First-principles data

Task: estimate the DFT-r2SCAN result for tetragonal CrMnIr2 (P4/mmm).
Answer: plasma energy 5.43 eV, rms electron group velocity at E_F 4.48 ×10⁵ m/s, product of resistivity and mean free path 8.44 ×10⁻¹⁶ Ω m², lowest Drude plasma frequency 4.86 eV, highest plasma frequency ω_p in any direction 5.69 eV and best-axis ρλ 7.92 ×10⁻¹⁶ Ω m²

Task: estimate the DFT-r2SCAN result for monoclinic Sc6As2TeS3 (C2/m).
Answer: plasma energy 2.98 eV, rms electron group velocity at E_F 4.12 ×10⁵ m/s, product of resistivity and mean free path 24.4 ×10⁻¹⁶ Ω m², lowest Drude plasma frequency 2.67 eV, highest plasma frequency ω_p in any direction 3.34 eV and best-axis ρλ 20.2 ×10⁻¹⁶ Ω m²

Task: estimate the r2SCAN+rVV10 result for tetragonal La2CuSb4 (P-4m2).
Answer: plasma energy 4.62 eV, rms electron group velocity at E_F 7.96 ×10⁵ m/s, product of resistivity and mean free path 20.0 ×10⁻¹⁶ Ω m², lowest Drude plasma frequency 1.36 eV, highest plasma frequency ω_p in any direction 5.57 eV and best-axis ρλ 13.9 ×10⁻¹⁶ Ω m²

Task: estimate the DFT-r2SCAN result for monoclinic Ca4Cu5Ge3 (Cm).
Answer: plasma energy 2.50 eV, rms electron group velocity at E_F 4.19 ×10⁵ m/s, product of resistivity and mean free path 39.3 ×10⁻¹⁶ Ω m², lowest Drude plasma frequency 1.62 eV, highest plasma frequency ω_p in any direction 3.31 eV and best-axis ρλ 23.6 ×10⁻¹⁶ Ω m²

Task: estimate the r2SCAN+rVV10 result for monoclinic BaAu2Sb2 (P21/m).
Answer: plasma energy 3.90 eV, rms electron group velocity at E_F 6.68 ×10⁵ m/s, product of resistivity and mean free path 23.6 ×10⁻¹⁶ Ω m², lowest Drude plasma frequency 2.38 eV, highest plasma frequency ω_p in any direction 4.53 eV and best-axis ρλ 18.0 ×10⁻¹⁶ Ω m²

Task: estimate the DFT-r2SCAN result for BaRhGa4 (Pmma).
Answer: plasma energy 3.85 eV, rms electron group velocity at E_F 5.92 ×10⁵ m/s, product of resistivity and mean free path 20.7 ×10⁻¹⁶ Ω m², lowest Drude plasma frequency 3.22 eV, highest plasma frequency ω_p in any direction 4.44 eV and best-axis ρλ 16.3 ×10⁻¹⁶ Ω m²

Task: estimate the DFT-r2SCAN result for tetragonal Ti4RhZn (P4/mmm).
Answer: plasma energy 3.64 eV, rms electron group velocity at E_F 3.55 ×10⁵ m/s, product of resistivity and mean free path 13.8 ×10⁻¹⁶ Ω m², lowest Drude plasma frequency 2.24 eV, highest plasma frequency ω_p in any direction 4.16 eV and best-axis ρλ 10.6 ×10⁻¹⁶ Ω m²

Q: What does r2SCAN+rVV10 give for MnSe2 (R-3m)?
A: The plasma energy is 1.96 eV, the rms electron group velocity at E_F is 3.56 ×10⁵ m/s, the product of resistivity and mean free path is 48.0 ×10⁻¹⁶ Ω m², the lowest Drude plasma frequency is 1.70 eV, the highest plasma frequency ω_p in any direction is 2.07 eV and the best-axis ρλ is 43.1 ×10⁻¹⁶ Ω m².

Task: estimate the DFT-r2SCAN result for CuP2 (C2/c).
Answer: plasma energy 4.48 eV, rms electron group velocity at E_F 5.87 ×10⁵ m/s, product of resistivity and mean free path 15.3 ×10⁻¹⁶ Ω m², lowest Drude plasma frequency 2.91 eV, highest plasma frequency ω_p in any direction 5.54 eV and best-axis ρλ 10.3 ×10⁻¹⁶ Ω m²

Q: What does DFT-r2SCAN give for hexagonal ScMg3Ag2 (P63/mmc)?
A: The plasma energy is 4.28 eV, the rms electron group velocity at E_F is 4.59 ×10⁵ m/s, the product of resistivity and mean free path is 13.3 ×10⁻¹⁶ Ω m², the lowest Drude plasma frequency is 4.05 eV, the highest plasma frequency ω_p in any direction is 4.40 eV and the best-axis ρλ is 12.4 ×10⁻¹⁶ Ω m².

Q: What does DFT-r2SCAN give for monoclinic Ca3Fe2Ge4 (C2/m)?
A: The plasma energy is 2.33 eV, the rms electron group velocity at E_F is 3.56 ×10⁵ m/s, the product of resistivity and mean free path is 33.7 ×10⁻¹⁶ Ω m², the lowest Drude plasma frequency is 1.42 eV, the highest plasma frequency ω_p in any direction is 3.03 eV and the best-axis ρλ is 19.3 ×10⁻¹⁶ Ω m².

Task: estimate the DFT-r2SCAN result for Sr3PtAu (P21/c).
Answer: plasma energy 2.12 eV, rms electron group velocity at E_F 3.37 ×10⁵ m/s, product of resistivity and mean free path 38.9 ×10⁻¹⁶ Ω m², lowest Drude plasma frequency 1.78 eV, highest plasma frequency ω_p in any direction 2.59 eV and best-axis ρλ 27.3 ×10⁻¹⁶ Ω m²

Q: What does DFT-r2SCAN give for Ce2VWN6 (P21/c)?
A: The plasma energy is 2.77 eV, the rms electron group velocity at E_F is 3.22 ×10⁵ m/s, the product of resistivity and mean free path is 21.0 ×10⁻¹⁶ Ω m², the lowest Drude plasma frequency is 2.66 eV, the highest plasma frequency ω_p in any direction is 2.87 eV and the best-axis ρλ is 19.8 ×10⁻¹⁶ Ω m².

Task: estimate the DFT-r2SCAN result for tetragonal BaCa2LaIr (P4/mmm).
Answer: plasma energy 2.75 eV, rms electron group velocity at E_F 3.65 ×10⁵ m/s, product of resistivity and mean free path 24.8 ×10⁻¹⁶ Ω m², lowest Drude plasma frequency 2.73 eV, highest plasma frequency ω_p in any direction 2.76 eV and best-axis ρλ 24.6 ×10⁻¹⁶ Ω m²

Q: What does DFT-r2SCAN give for orthorhombic BaIn2Ga4 (Immm)?
A: The plasma energy is 4.71 eV, the rms electron group velocity at E_F is 7.59 ×10⁵ m/s, the product of resistivity and mean free path is 17.9 ×10⁻¹⁶ Ω m², the lowest Drude plasma frequency is 3.27 eV, the highest plasma frequency ω_p in any direction is 5.38 eV and the best-axis ρλ is 14.0 ×10⁻¹⁶ Ω m².

Task: estimate the DFT-r2SCAN result for monoclinic Mg4GaSn (C2/m).
Answer: plasma energy 7.35 eV, rms electron group velocity at E_F 10.6 ×10⁵ m/s, product of resistivity and mean free path 10.4 ×10⁻¹⁶ Ω m², lowest Drude plasma frequency 7.07 eV, highest plasma frequency ω_p in any direction 7.67 eV and best-axis ρλ 9.72 ×10⁻¹⁶ Ω m²

Q: What does DFT-r2SCAN give for orthorhombic ScSn (Pnma)?
A: The plasma energy is 3.35 eV, the rms electron group velocity at E_F is 4.54 ×10⁵ m/s, the product of resistivity and mean free path is 20.2 ×10⁻¹⁶ Ω m², the lowest Drude plasma frequency is 1.90 eV, the highest plasma frequency ω_p in any direction is 4.94 eV and the best-axis ρλ is 9.13 ×10⁻¹⁶ Ω m².

Q: What does DFT-r2SCAN give for hexagonal TiAuAl (P63/mmc)?
A: The plasma energy is 2.82 eV, the rms electron group velocity at E_F is 3.02 ×10⁵ m/s, the product of resistivity and mean free path is 20.5 ×10⁻¹⁶ Ω m², the lowest Drude plasma frequency is 2.21 eV, the highest plasma frequency ω_p in any direction is 3.76 eV and the best-axis ρλ is 12.3 ×10⁻¹⁶ Ω m².

Q: What does DFT-r2SCAN give for tetragonal CuAg4Au4 (I4/mmm)?
A: The plasma energy is 7.57 eV, the rms electron group velocity at E_F is 11.9 ×10⁵ m/s, the product of resistivity and mean free path is 10.6 ×10⁻¹⁶ Ω m², the lowest Drude plasma frequency is 7.35 eV, the highest plasma frequency ω_p in any direction is 7.68 eV and the best-axis ρλ is 10.4 ×10⁻¹⁶ Ω m².

Q: What does DFT-r2SCAN give for Ag2Zn (I4/mmm)?
A: The plasma energy is 8.92 eV, the rms electron group velocity at E_F is 13.2 ×10⁵ m/s, the product of resistivity and mean free path is 8.58 ×10⁻¹⁶ Ω m², the lowest Drude plasma frequency is 8.89 eV, the highest plasma frequency ω_p in any direction is 8.98 eV and the best-axis ρλ is 8.28 ×10⁻¹⁶ Ω m².

Q: What does DFT-r2SCAN give for orthorhombic Cu2Au5Si (Cmcm)?
A: The plasma energy is 4.83 eV, the rms electron group velocity at E_F is 7.56 ×10⁵ m/s, the product of resistivity and mean free path is 16.9 ×10⁻¹⁶ Ω m², the lowest Drude plasma frequency is 4.71 eV, the highest plasma frequency ω_p in any direction is 4.94 eV and the best-axis ρλ is 16.3 ×10⁻¹⁶ Ω m².

Q: What does DFT-r2SCAN give for orthorhombic Sc6Ru5Cu (Immm)?
A: The plasma energy is 5.26 eV, the rms electron group velocity at E_F is 5.81 ×10⁵ m/s, the product of resistivity and mean free path is 11.0 ×10⁻¹⁶ Ω m², the lowest Drude plasma frequency is 5.23 eV, the highest plasma frequency ω_p in any direction is 5.31 eV and the best-axis ρλ is 10.7 ×10⁻¹⁶ Ω m².

Task: estimate the DFT-r2SCAN result for monoclinic Sr2RhAu (P21/m).
Answer: plasma energy 1.79 eV, rms electron group velocity at E_F 3.41 ×10⁵ m/s, product of resistivity and mean free path 60.2 ×10⁻¹⁶ Ω m², lowest Drude plasma frequency 1.39 eV, highest plasma frequency ω_p in any direction 2.05 eV and best-axis ρλ 42.0 ×10⁻¹⁶ Ω m²

Task: estimate the DFT-r2SCAN result for ScZr2Cu (P4mm).
Answer: plasma energy 3.15 eV, rms electron group velocity at E_F 3.19 ×10⁵ m/s, product of resistivity and mean free path 16.9 ×10⁻¹⁶ Ω m², lowest Drude plasma frequency 2.84 eV, highest plasma frequency ω_p in any direction 3.29 eV and best-axis ρλ 15.3 ×10⁻¹⁶ Ω m²